{"compound": "FrCuNpTe3", "space_group": "Cmcm", "method": "r²SCAN+rVV10", "Cu–Te nearest-neighbor distance [Å]": 2.61, "Np–Te nearest-neighbor distance [Å]": 3.01, "Fr–Te nearest-neighbor distance [Å]": 3.85}
{"compound": "PdK2O2", "space_group": "Immm, #71", "method": "r2SCAN", "electric field gradient Vzz at K [×10²¹ V/m²]": 1.58, "quadrupole asymmetry parameter for potassium": 0.42, "K NQCC (absolute value) [MHz]": 2.30, "max. NQR freq. (K) [MHz]": 1.19, "electric field gradient Vzz at O [×10²¹ V/m²]": -8.30, "quadrupole asymmetry parameter for oxygen": 0.60}
{"compound": "InAu3Sr4", "space_group": "Pmm2, #25", "method": "r2SCAN", "DOS(EF) (with SOC) [per eV per atom]": 0.63}
{"compound": "ordered Zn2In0.75Ga1.25O5", "space_group": "P1, #1", "method": "r2SCAN", "magnetic moment [μB per atom]": 0.0}
{"compound": "AuCuS4", "space_group": "P2/c, #13", "method": "r2SCAN", "average phonon frequency of the Cu atoms [1/cm]": 120, "average phonon frequency of the Au atoms [1/cm]": 107, "average phonon frequency of the S atoms [1/cm]": 267}
{"compound": "Ir2Sm2Li", "space_group": "Immm, #71", "method": "r2SCAN", "formation energy from the elements [eV per atom]": -0.7}
{"compound": "LaHICl", "space_group": "P63mc, #186", "system": "temperature: 600 K", "method": "r²SCAN+rVV10", "median mean free path of heat carriers [nm]": 18, "median group speed of heat-conducting phonon modes [km/s]": 2.0, "κ-weighted median phonon relaxation time [ps]": 7.3}
{"compound": "Al8Mn4Gd", "space_group": "I4/mmm, #139", "system": "(101) slab, outermost layer half a plane of Al, subsurface GdMn2Al2", "method": "r2SCAN", "E_vac − EF [eV]": 4.0}
{"compound": "Al3Ni2Ru3Ti2", "space_group": "P4mm, #99", "method": "PBEsol+DMFT", "largest persistent d-electron local moment in the paramagnet [Bohr magnetons]": 0.071, "largest instantaneous d-electron local moment [Bohr magnetons]": 1.575, "mass enhancement factor": 1.154}
{"compound": "LiNbO3-type ScFeO3", "space_group": "R3c, #161", "method": "r²SCAN+U", "maximum phonon frequency [1/cm]": 675, "highest longitudinal-optic mode frequency at the Brillouin zone centre [1/cm]": 659, "first moment of the normalized phonon density of states [1/cm]": 362, "θD (from mean phonon frequency) [K]": 695, "width of the largest phonon bandgap [1/cm]": 0, "zero-point energy [meV per atom]": 67.4}
{"compound": "Ni5Zr", "space_group": "Cmmm, #65", "system": "[010] axis strained uniaxially by -0.8%", "method": "HISS", "computed band-gap energy [eV]": 0.0, "expt.": "unstrained Ni5Zr (AuBe5 type, F-43m): band gap = 0 eV (a metal, no gap)"}
{"compound": "GeSb2Te4(0001) with a tetragonal MoO2(101) overlayer", "method": "r²SCAN+rVV10", "remark": "this method failed a lab check: work of separation", "work of separation [J/m2]": 0.68}
{"compound": "Mo2SrO6", "space_group": "Fm-3m, #225", "method": "r2SCAN", "V/N [A^3/atom]": 13}
{"compound": "PbZn3SeTe3", "space_group": "Pmm2", "method": "PBEsol", "min. optical phonon freq. at Γ (imag. as negative) [1/cm]": 19.92, "one-third of the trace of the high-frequency dielectric tensor": 9.422, "orientationally averaged refractive index in the long-wavelength limit": 3.070}
{"compound": "Sc4MgAg3", "space_group": "Pmmm", "system": "(012) surface", "method": "r2SCAN", "surface energy σ [J/m2]": 1.3}
{"compound": "RuCoY", "space_group": "Imma, #74", "method": "r2SCAN", "rigidity modulus [GPa]": 40, "elastic modulus [GPa]": 109}
{"compound": "Ni7Ge", "space_group": "Fm-3m, #225", "method": "r2SCAN", "saturation magnetization [T]": 0.51, "P(EF) [%]": -68}
{"compound": "CrSc2C3", "space_group": "Pbam, #55", "method": "r2SCAN", "plasma frequency [eV]": 2.72, "RMS Fermi velocity [×10⁵ m/s]": 3.08, "interconnect figure of merit ρλ [×10⁻¹⁶ Ω m²]": 21.4, "lowest free-carrier plasma energy [eV]": 1.74, "Drude plasma energy (maximum over directions) [eV]": 3.91, "resistivity–mean free path product along the best axis [×10⁻¹⁶ Ω m²]": 10.9}
{"compound": "Zr3Au2Zn7", "space_group": "R-3m", "method": "r2SCAN", "net spin magnetisation including spin-orbit coupling [μB per formula unit]": 2.25}
{"compound": "Mn2CrV8", "space_group": "C2/m, #12", "method": "r2SCAN", "mean net atomic charge of V from Bader analysis [e]": 0.23, "mean net atomic charge of Cr from Bader analysis [e]": -0.62, "mean net atomic charge of Mn from Bader analysis [e]": -0.63}
{"compound": "AgLaSrS3", "space_group": "P21/m, #11", "system": "temperature: 300 K", "method": "r²SCAN+rVV10", "median mean free path of heat carriers [nm]": 14, "median group speed of heat-conducting phonon modes [km/s]": 2.1, "κ-weighted median phonon relaxation time [ps]": 6.9}
{"compound": "Ba2PtSe", "space_group": "R-3m", "system": "at 600 K", "method": "r²SCAN+rVV10", "cubic-to-harmonic force ratio in percent at classical thermal displacements": 29, "four-phonon scattering as a percentage of all scattering of heat-carrying phonons": 17, "tunnelling contribution as a percentage of thermal conductivity": 6}
{"compound": "LaCuC", "space_group": "C2/m", "method": "r2SCAN", "formation energy from the elements [eV per atom]": -0.2}
{"compound": "In2BaO4", "space_group": "Pnma, #62", "method": "r2SCAN", "second-order elastic constant C44 [GPa]": 59.1, "second-order elastic constant C55 [GPa]": 67.0, "second-order elastic constant C66 [GPa]": 56.6}
{"compound": "rhombohedral Al2O3(0001) with an AlB2-type YSi2(11-20) overlayer", "method": "r²SCAN+rVV10", "shortest nearest-neighbour distance across the interface [Å]": 2.33, "interfacial dipole shift [eV]": 0.14}
{"compound": "Fr3Rb(TeO3)2", "space_group": "P-3m1", "method": "r²SCAN+rVV10", "electron DOS effective mass [m_0]": 2.6, "effective density of states at the conduction band edge at 300 K [cm^-3]": 1.1e+20, "spacing of the two lowest CBs [eV]": 0.69, "mh [m_0]": 3.6, "m*_DOS,h [m_0]": 9.5, "effective density of states in the valence band at 300 K [cm^-3]": 7.4e+20}
{"compound": "Mn2Pr4As5", "space_group": "P-3m1, #164", "method": "r2SCAN", "mean Bader basin volume V_Bader of Pr [Å^3]": 21.5, "mean Bader basin volume V_Bader of Mn [Å^3]": 15.0, "mean Bader basin volume V_Bader of As [Å^3]": 32.6}
{"compound": "Cmcm ZrSi(010) on Fm-3m GeTe(100)", "method": "r²SCAN+rVV10 with HSE06 band edges", "remark": "this method failed a lab check: a barrier's change between two metals on one substrate", "electron Schottky barrier [eV]": 0.414, "hole Schottky barrier [eV]": -0.132}
{"compound": "bcc W(100)/B4C(010)", "method": "r²SCAN+rVV10 with HSE06 band edges", "remark": "this method failed a lab check: a barrier's change between two metals on one substrate", "electron Schottky barrier [eV]": 2.37, "hole Schottky barrier [eV]": 1.41}
{"compound": "ZnAuPd2Sc4", "space_group": "R-3m, #166", "system": "(0001) slab, outermost layer half a plane of Au, subsurface Sc", "method": "r2SCAN", "E_vac − EF [eV]": 3.4}
{"compound": "GaAs(100) contacted by K", "method": "r2SCAN", "interfacial energy γ [J/m2]": -0.23}
{"compound": "CsGeTaS5", "space_group": "P-1, #2", "system": "n-type conduction", "method": "HSE06 + SOC", "S at carrier concentration 1e+18 cm⁻³ and T = 600 K [μV/K]": -603, "S at carrier concentration 1e+19 cm⁻³ and T = 600 K [μV/K]": -405, "S at carrier concentration 1e+20 cm⁻³ and T = 600 K [μV/K]": -209, "S at carrier concentration 1e+21 cm⁻³ and T = 600 K [μV/K]": -41}